Simulation summary

alpha-ThCl4 by r2SCAN+rVV10 => total magnetic moment 0.00 μB/formula unit
Sr2CoIn3 (P63/mmc) by PBE (remark: other calculations of this phase find no net moment) => net moment 0.8 μB per formula unit